U2Co3Ge (uranium cobalt germanide) in P63/mmc was studied in DFT (r2SCAN), where its mean Bader charge on uranium atoms equals 0.91 e, its mean Bader charge on cobalt atoms equals -0.47 e and its mean Bader charge on germanium atoms equals -0.41 e.
Ba2Ag2CoO2Se2 in I4/mmm was studied in DFT (r2SCAN), where its mean Bader charge on silver atoms equals 0.25 e, its mean Bader charge on barium atoms equals 1.47 e, its mean Bader charge on cobalt atoms equals 1.18 e, its mean Bader charge on oxygen atoms equals -1.35 e and its mean Bader charge on selenium atoms equals -0.96 e.
Within DFT (r2SCAN), intermetallic NiPd6Sn in P4/mmm is found to have a mean Bader charge on nickel atoms of 0.42 e, a mean Bader charge on palladium atoms of -0.22 e and a mean Bader charge on tin atoms of 0.90 e.
intermetallic Ti4TaZn3 in P4/mmm was studied in DFT (r2SCAN), where its mean Bader charge on titanium atoms equals 1.03 e, its mean Bader charge on tantalum atoms equals -0.89 e and its mean Bader charge on zinc atoms equals -1.07 e.
SrPu(BO3)2 in R-3 was studied in r2SCAN+U, where its mean Bader charge on strontium atoms equals 1.69 e, its mean Bader charge on plutonium atoms equals 2.59 e, its mean Bader charge on boron atoms equals 2.41 e and its mean Bader charge on oxygen atoms equals -1.52 e.
Within DFT (r2SCAN), ordered MgSn0.5Ge0.5N2 in Pmn21 is found to have a mean Bader charge on magnesium atoms of 1.70 e, a mean Bader charge on tin atoms of 1.99 e, a mean Bader charge on germanium atoms of 2.05 e and a mean Bader charge on nitrogen atoms of -1.86 e.
intermetallic CaCuZn in Pmma was studied in DFT (r2SCAN), where its mean Bader charge on calcium atoms equals 1.38 e, its mean Bader charge on copper atoms equals -0.79 e and its mean Bader charge on zinc atoms equals -0.60 e.
SrAl2Cl8 (strontium aluminum chloride) in P2/c was studied in r2SCAN+rVV10, where its mean Bader charge on strontium atoms equals 1.66 e, its mean Bader charge on aluminum atoms equals 2.46 e and its mean Bader charge on chlorine atoms equals -0.82 e.
NaTlSiF6 in P312 was studied in DFT (r2SCAN), where its mean Bader charge on sodium atoms equals 0.91 e, its mean Bader charge on thallium atoms equals 0.94 e, its mean Bader charge on silicon atoms equals 3.41 e and its mean Bader charge on fluorine atoms equals -0.88 e.
Within DFT (r2SCAN), Sr6Ga2RuO12 (strontium gallium ruthenium oxide) in C2/m is found to have a mean Bader charge on strontium atoms of 1.60 e, a mean Bader charge on gallium atoms of 1.99 e, a mean Bader charge on ruthenium atoms of 2.18 e and a mean Bader charge on oxygen atoms of -1.31 e.
Within DFT (r2SCAN), intermetallic CaAlSn2 in I4/mmm is found to have a mean Bader charge on calcium atoms of 1.38 e, a mean Bader charge on aluminum atoms of 0.85 e and a mean Bader charge on tin atoms of -1.11 e.
Within DFT (r2SCAN), TiZn in Pmma is found to have a mean Bader charge on titanium atoms of 0.98 e and a mean Bader charge on zinc atoms of -0.98 e.